Compound & Symmetry & Functional & Result \\
\hline
ordered Mg₀.₅Zn₀.₅Te & #160 & r2SCAN+rVV10 and r2SCAN & αe 0.376; binding energy of the electron polaron 11 meV; electron polaron mass 0.15 m₀; hole polaron coupling constant (Froehlich alpha) 0.780; E_bind of the hole polaron 23 meV; hole-polaron mass m_pol 0.65 m₀ \\
AgBO₈S₂ & #130 & r2SCAN & αe 5.21; binding energy of the electron polaron 187 meV; electron polaron mass 3.0 m₀; averaged LO-phonon energy ELO 33 meV \\
Nb₃O₂₄Y₁₁ & #1 & r2SCAN & αe 8.48; averaged LO-phonon energy ELO 70 meV \\
InO₃Si & #162 & r2SCAN & αe 1.37; binding energy of the electron polaron 107 meV; electron polaron mass 0.49 m₀; hole polaron coupling constant (Froehlich alpha) 2.16; E_bind of the hole polaron 176 meV; hole-polaron mass m_pol 1.3 m₀ \\
GeSe₂ (germanium diselenide) & #72 & r2SCAN+rVV10 and r2SCAN & αe 0.492; binding energy of the electron polaron 16 meV; electron polaron mass 0.51 m₀; averaged LO-phonon energy ELO 32 meV \\
F₇SbSr & #2 & r2SCAN & αe 5.64; averaged LO-phonon energy ELO 38 meV \\
Ba₂ClN & #166 & r2SCAN+rVV10 and r2SCAN & αe 2.59; binding energy of the electron polaron 106 meV; electron polaron mass 0.99 m₀; hole polaron coupling constant (Froehlich alpha) 4.93; E_bind of the hole polaron 208 meV; averaged LO-phonon energy ELO 39 meV \\
Al₂CaSe₄ & #66 & r2SCAN+rVV10 and r2SCAN & αe 1.48; binding energy of the electron polaron 45 meV; electron polaron mass 0.63 m₀; averaged LO-phonon energy ELO 30 meV \\
stannite-type CuGaS₄Zn₂ & - & r2SCAN & αe 0.386; binding energy of the electron polaron 16 meV; electron polaron mass 0.20 m₀; hole polaron coupling constant (Froehlich alpha) 0.849; E_bind of the hole polaron 35 meV; averaged LO-phonon energy ELO 41 meV \\
ordered Hf₀.₂₅Zr₀.₇₅O₂ & #121 & r2SCAN & αe 2.68; binding energy of the electron polaron 181 meV; electron polaron mass 1.7 m₀; averaged LO-phonon energy ELO 65 meV \\
Cs₂Se₄Si & #12 & r2SCAN+rVV10 and r2SCAN & αe 4.81; binding energy of the electron polaron 74 meV; averaged LO-phonon energy ELO 14 meV \\
Bi₂ClO₄Tb & #123 & r2SCAN & αe 1.48; binding energy of the electron polaron 71 meV; electron polaron mass 0.38 m₀; hole polaron coupling constant (Froehlich alpha) 2.96; E_bind of the hole polaron 145 meV; hole-polaron mass m_pol 2.1 m₀ \\